Simulation summary

We ran DFT (PBEsol) on Ag₂CuFrS₂ in C2/m and found that its unit cell volume is 356.5 Å³ and its number of formula units Z is 2.